Calculated properties

[DFT (r2SCAN)] Zr2Al3C4 (P6_3/mmc, No. 194): bare conduction-electron plasma energy Ep = 3.80 eV, minimum unscreened ħω_p over polarizations = 0.71 eV, lowest volume plasmon energy Ep = 1.30 eV, threshold photon energy ħω_ib for interband absorption = 1.42 eV, energy width of the transparent range above the plasmon = 0.13 eV, solar absorptance at zero transmittance = 59 %
[DFT (r2SCAN)] RaMg2S2O (Immm, No. 71): lowest zone-center optical phonon frequency (negative if imaginary) = -76.42 cm^-1, ⟨ε∞⟩ = 4.369, zero-frequency electronic refractive index (directional average) = 2.090
[Meep, on r²SCAN] TmMn2 (P6_3/mmc, No. 194): image contrast of the mask's dense lines = 95.5 %, mask-induced best-focus difference between two pitches = 9.2 nm
[DFT (r2SCAN)] SrRh5As2 (011) (Immm, No. 71), terminated by half a plane of Sr over Rh: work function φ = 2.84 eV
[DFT (r2SCAN)] ScTiO (P4/nmm, No. 129): avg. Bader charge (Sc) = 1.58 e, avg. Bader charge (Ti) = -0.05 e, avg. Bader charge (O) = -1.54 e
[Stillinger-Weber (force field)] Zn4CdS3Te2 (P1): bulk modulus B0 = 77 GPa
[r²SCAN+rVV10] Hg2BiI (I-42d): volume = 40.0 A^3/atom
[r²SCAN with HSE06 band edges] MgCd2S3 (Imm2), N on S's site, site 2b at 0 0.5 0.27 (remark: further charges may be stable): PL band width W(300 K) for electron capture by the 0 state = 0.42 eV
[DFT (r2SCAN)] Sr2LaNi4Ga2 (C2/m, No. 12): Vzz at the Sr nucleus = 2.88 ×10²¹ V/m², η of the EFG at Sr = 0.80, magnitude of e²qQ/h at the Sr site = 21.3 MHz, highest Sr NQR frequency = 3.35 MHz, Vzz at the La nucleus = -16.8 ×10²¹ V/m², η of the EFG at La = 0.36
[DFT (PBEsol)] VNiBe2 (Fm-3m, No. 225): ΔHf = -0.13 eV atom⁻¹
[DFT (r2SCAN)] KBaB5O9 (P2_1/c, No. 14), at 600 K: lattice thermal conductivity along the a axis within a single 100 nm grain = 1.6 W/m-K, b-axis lattice thermal conductivity of a single 100 nm grain = 1.0 W/m-K, c-axis κph within one 100 nm crystallite = 0.76 W/m-K
[DFT (r2SCAN)] Y2PdPt (P4/mmm, No. 123): avg. Bader charge (Y) = 1.70 e, avg. Bader charge (Pd) = -1.50 e, avg. Bader charge (Pt) = -1.91 e